tetragonal V₂GdEuO₈ in No. 119
functional: DFT-r2SCAN
N_v at 300 K: 1.6e+21 cm^-3
ΔE to next VB (same spin): 0.00 eV
E_VBM − E_VBM(opposite spin): 0.00 eV

monoclinic ordered LiTlSe₁.₅S₀.₅ in No. 5
functional: r2SCAN+rVV10
m_e*: 0.25 m_0

trigonal CeNaCsCl₆ in No. 163
functional: r2SCAN+rVV10
magnitude of e²qQ/h at the Cl site: 7.44 MHz
maximum chlorine nuclear quadrupole resonance (NQR) frequency: 3.76 MHz

tetragonal TcRb₂IBr₅ in No. 107
functional: r2SCAN+rVV10
total magnetic moment per atom: 0.00 Bohr magnetons per atom

rhombohedral Mo₃K₂S₄ in No. 148
functional: DFT-r2SCAN
volume per atom: 22.8 Å³ per atom

Ca2NiCu3 in P63/mmc
functional: DFT-r2SCAN
N(E_F): 0.52 per eV per atom

Co11Ni4 in P42/mnm
functional: DFT-r2SCAN
total magnetic moment per atom: 1.54 Bohr magnetons per atom

orthorhombic Al₃MnGe in No. 63
functional: DFT-r2SCAN
total magnetic moment per atom: 0.00 Bohr magnetons per atom

Sr6TeSe2S3 in C2/m
functional: DFT-HSE06
calculated bandgap energy: 2.71 eV

LaRh2ZnSi in P4/nmm
functional: DFT-r2SCAN
average Bader volume of La: 20.3 Å3
average Bader volume of Rh: 20.6 Å3
average Bader volume of Zn: 14.9 Å3
average Bader volume of Si: 13.1 Å3

film of Na(110) (Im-3m) on ThCl₄(101) (I4₁/amd)
functional: r2SCAN+rVV10
remark: this method failed a lab check: work of separation
interfacial work of separation: 0.402 J/m²

monoclinic InAg₂Sr₂ (100) surface in No. 15, 5.1 Å film
functional: DFT-r2SCAN
mean nearest-neighbor separation: 2.969 Å
geometric slab thickness excluding atomic radii: 3.210 Å
shortest interatomic distance: 2.885 Å

trigonal elemental selenium in No. 152, O_Se center
functional: r2SCAN+rVV10 with HSE06 band edges
ZPL (h⁺ capture at q = -1): 1.02 eV
lattice reorganization energy λ (h⁺ capture, initial q = -1): 0.47 eV
average phonon energy for hole capture in charge state -1: 9 meV
lower-bound estimate of the Huang–Rhys parameter S for hole trapping in charge state -1: 55.1
classical energy barrier for hole capture by multiphonon emission at charge -1: 0.16 eV
emission peak energy for radiative hole capture in charge state -1: 0.55 eV

trigonal ZrNpSrO₆ in No. 163
functional: r2SCAN+U
convex hull distance ΔE_hull: 86 meV atom⁻¹
D_calc: 6.01 g/cc

rhombohedral calcium nitride bromide (Ca₂NBr) in No. 166, (10-11) slab, terminated by half a plane of Br over Ca, from the bulk band edges
functional: DFT-r2SCAN
surface ionization potential: 4.66 eV

monoclinic GaSi₂Te₆ in No. 15
functional: r2SCAN+rVV10
ΔH_f: -0.07 eV/atom